DFT results

formula & space group & case & method & remark & result \\
\hline
1T-VTe$_2$ & - & - & PBEsol+DMFT & - & coefficient of the T-linear term in the electronic heat capacity 18.690 mJ/(mol K²) \\
manganese aluminum chromium sulfide (MnAlCr$_4$S$_8$) & F$\bar{4}$3m & - & DFT (r2SCAN) & - & vib. entropy (50 K) 17 J/(mol K); vib. entropy (100 K) 80 J/(mol K); vib. entropy (200 K) 225 J/(mol K); vib. entropy (298 K) 342 J/(mol K); vib. entropy (600 K) 568 J/(mol K); vib. entropy (1000 K) 743 J/(mol K) \\
Mn-Cu-Zn-Ga compound MnCuZnGa & Pmmm & - & DFT (r2SCAN) & - & distance to the convex hull 32 meV atom⁻¹; atomisation energy per atom 3.00 eV/atom; total density of states (TDOS) at E$_F$ 0.26 per eV per atom; bare Sommerfeld coefficient 2.44 mJ/(mol K²); density ρ 7.85 g/cm³ \\
Sr-Ca-Pt-Au compound SrCaPtAu & Amm2 & - & DFT (r2SCAN) & - & distance to the convex hull 20 meV atom⁻¹; atomisation energy per atom 4.12 eV/atom; total density of states (TDOS) at E$_F$ 0.37 per eV per atom; bare Sommerfeld coefficient 3.48 mJ/(mol K²); density ρ 8.34 g/cm³; formation energy with SOC -0.846 eV/atom \\
MgFeIrO6 & P-31c & - & r2SCAN+U & - & distance to the convex hull 122 meV atom⁻¹; total density of states (TDOS) at E$_F$ 0.28 per eV per atom; bare Sommerfeld coefficient 5.94 mJ/(mol K²); density ρ 6.58 g/cm³; formation energy with SOC -1.431 eV/atom \\
zirconium cobalt silicide (ZrCoSi) & Pnma & (001) surface plane, t$_{film}$ = 17.6 Å & PBEsol+DMFT & - & coefficient of the T-linear term in the electronic heat capacity 7.389 mJ/(mol K²) \\
CuCd2GaS4 & Cm & - & DFT (r2SCAN) & - & vib. entropy (50 K) 43.2 J/(mol K); vib. entropy (100 K) 104.0 J/(mol K); vib. entropy (200 K) 202.4 J/(mol K); vib. entropy (298 K) 272.8 J/(mol K); vib. entropy (600 K) 406.4 J/(mol K); vib. entropy (1000 K) 506.4 J/(mol K) \\
Rh-Cu compound RhCu & P4/mmm & - & PBEsol+DMFT & - & coefficient of the T-linear term in the electronic heat capacity 12.736 mJ/(mol K²) \\
Zr3Ti3GaSb2 & P-62m & - & DFT (r2SCAN) & - & distance to the convex hull 0.0 meV atom⁻¹; atomisation energy per atom 5.06 eV/atom; total density of states (TDOS) at E$_F$ 0.27 per eV per atom; bare Sommerfeld coefficient 5.67 mJ/(mol K²); density ρ 6.77 g/cm³; formation energy with SOC -0.723 eV/atom \\
Pd-Au-In compound Pd$_6$Au$_5$In & Immm & - & DFT (r2SCAN) & - & distance to the convex hull 1 meV atom⁻¹; atomisation energy per atom 3.92 eV/atom; total density of states (TDOS) at E$_F$ 0.28 per eV per atom; bare Sommerfeld coefficient 8.0 mJ/(mol K²); density ρ 14.7 g/cm³; formation energy with SOC -0.248 eV/atom \\
Zr2RhP & Amm2 & - & PBEsol+DMFT & - & coefficient of the T-linear term in the electronic heat capacity 7.316 mJ/(mol K²) \\
yttrium gallium silicide (Y$_{10}$Ga$_3$Si$_3$) & P$\bar{6}$2m & - & DFT (r2SCAN) & - & distance to the convex hull 10 meV atom⁻¹; atomisation energy per atom 4.67 eV/atom; total density of states (TDOS) at E$_F$ 0.45 per eV per atom; bare Sommerfeld coefficient 17.1 mJ/(mol K²); density ρ 4.79 g/cm³ \\
HfTaN2 & P63/mmc & - & a learned potential, harmonic, on a structure that the potential relaxed and DFT didn't & - & upper edge divided by lower edge of the lowest-frequency gap in the phonon spectrum computed with a machine-learning force field (1 without a gap) 2.17; zero-point vibrational energy (ZPVE) from a machine-learning interatomic potential 63.4 meV atom⁻¹; vibrational entropy at 298 K from a machine-learning potential 85.6 J/(mol K) \\
amorphous NiHfZr (atomic ratio Ni:Hf:Zr = 55:25:20) & - & - & DFT (r2SCAN) & a learned potential made the glass & S$_{vib}$(300 K) 4.40 k_B per atom; zero-point vibrational energy 27.8 meV atom⁻¹ \\
copper chromium tin sulfide (Cu$_2$Cr$_3$SnS$_8$) & R$\bar{3}$m & - & DFT (r2SCAN) & - & distance to the convex hull 6 meV atom⁻¹; atomisation energy per atom 4.02 eV/atom; total density of states (TDOS) at E$_F$ 0.38 per eV per atom; bare Sommerfeld coefficient 12.6 mJ/(mol K²); density ρ 4.34 g/cm³; formation energy with SOC -0.799 eV/atom \\
Sc2MgIr3 & Cmmm & - & DFT (r2SCAN) & - & distance to the convex hull 0.0 meV atom⁻¹; atomisation energy per atom 6.09 eV/atom; total density of states (TDOS) at E$_F$ 0.31 per eV per atom; bare Sommerfeld coefficient 4.38 mJ/(mol K²); density ρ 12 g/cm³; formation energy with SOC -0.884 eV/atom \\